Ba2Cu2Cd2S5 (space group C2/m), +2% uniaxial strain along [001], other dimensions held / PBEsol / minimum optical phonon frequency ω_min at the Γ point (imaginary modes negative): 34.02 cm-1
ScAgCd2 (space group Fm-3m), +1.6% biaxial strain in the (111) plane, other dimensions held / PBEsol / minimum optical phonon frequency ω_min at the Γ point (imaginary modes negative): 96.86 cm-1
inverse perovskite InLa3O, P = 0.5 GPa / PBEsol / minimum optical phonon frequency ω_min at the Γ point (imaginary modes negative): 89.39 cm-1
Bi3AgO6 (space group No. 10), fixed CuBi3O6 cell / HSE06 / minimum optical phonon frequency ω_min at the Γ point (imaginary modes negative): 28.77 cm-1
Ba2SrPbSe4 (space group P2/m), +2.25% biaxial strain in the (001) plane / PBEsol / minimum optical phonon frequency ω_min at the Γ point (imaginary modes negative): 34.76 cm-1 / average high-frequency dielectric constant: 6.863 / direction-averaged n(0): 2.620
ordered Hf0.75Zr0.25N (space group No. 47) / PBEsol / minimum optical phonon frequency ω_min at the Γ point (imaginary modes negative): 109.9 cm-1 / electron-phonon coupling strength λ: 0.687 / mean free path l_e of conduction electrons at 300 K: 6.028 nm
Ge3Si11 (space group R3m), +2.4% uniaxial strain along [1-100] / PBEsol / minimum optical phonon frequency ω_min at the Γ point (imaginary modes negative): 51.43 cm-1
Sc2SeO (space group No. 166) / PBEsol / minimum optical phonon frequency ω_min at the Γ point (imaginary modes negative): 188.3 cm-1
KHgBiF6 (space group P-6) / PBEsol / minimum optical phonon frequency ω_min at the Γ point (imaginary modes negative): 28.81 cm-1 / average high-frequency dielectric constant: 3.365 / direction-averaged n(0): 1.834 / birefringence (n_e − n_o): 0.082
ZrNb2CN2 (space group I4/mmm) / MACE-MPA-0 (machine-learned potential) / minimum optical phonon frequency ω_min at the Γ point (imaginary modes negative): 71.10 cm-1
CsIrSe2 (space group P-3m1) / optB86b-vdW / minimum optical phonon frequency ω_min at the Γ point (imaginary modes negative): 54.57 cm-1
barium metasilicate (BaSiO3) (space group No. 166), (11-20)-plane biaxial strain: +2.4% / r2SCAN / minimum optical phonon frequency ω_min at the Γ point (imaginary modes negative): -216.2 cm-1 / average high-frequency dielectric constant: 3.658 / direction-averaged n(0): 1.913 [measured: unstrained BaSiO3 (P212121): refractive index 1.67]
Cd5HgS6 (space group P3m1) / r2SCAN / minimum optical phonon frequency ω_min at the Γ point (imaginary modes negative): 21.17 cm-1 / κ_l,avg (300 K): 3.522 W/(m·K) / 300 K lattice thermal conductivity (LTC) transverse to the c axis: 4.333 W/(m·K) / κ_l,avg (300 K, no isotope scattering): 3.633 W/(m·K)
Hf3B4 (space group No. 71) / r2SCAN / minimum optical phonon frequency ω_min at the Γ point (imaginary modes negative): 148.8 cm-1
Nb2Sc5O12 (space group No. 12), (100)-plane biaxial strain: -0.5% / PBEsol / minimum optical phonon frequency ω_min at the Γ point (imaginary modes negative): 92.85 cm-1
MoNbN (space group No. 129), (001)-plane biaxial strain: -2% / HSE06 / minimum optical phonon frequency ω_min at the Γ point (imaginary modes negative): 151.4 cm-1
scandium digermanide (ScGe2) (space group No. 63) / HSE06 / minimum optical phonon frequency ω_min at the Γ point (imaginary modes negative): 86.74 cm-1
WNbC2 (space group Pmm2), on the lattice of WMoC2 / HSE06 / minimum optical phonon frequency ω_min at the Γ point (imaginary modes negative): 186.9 cm-1
CuBr3 (space group C2/m) / LDA / minimum optical phonon frequency ω_min at the Γ point (imaginary modes negative): 52.64 cm-1
Nb2SrBa3O9 (space group No. 164) / SevenNet-0+D3(BJ) (machine-learned potential) / minimum optical phonon frequency ω_min at the Γ point (imaginary modes negative): -92.98 cm-1
PdHfMg (space group No. 129) / HSE06 / minimum optical phonon frequency ω_min at the Γ point (imaginary modes negative): 89.31 cm-1
ordered Ge0.25Si0.75 (space group No. 122), uniaxially strained by -1.5% along [100] / PBEsol / minimum optical phonon frequency ω_min at the Γ point (imaginary modes negative): 106.1 cm-1
Co3Ag2Ir (space group No. 10) / r2SCAN / minimum optical phonon frequency ω_min at the Γ point (imaginary modes negative): 51.94 cm-1
Ag4Au (space group No. 87), P = 5 GPa / PET-OMat-S (machine-learned potential) / minimum optical phonon frequency ω_min at the Γ point (imaginary modes negative): 90.74 cm-1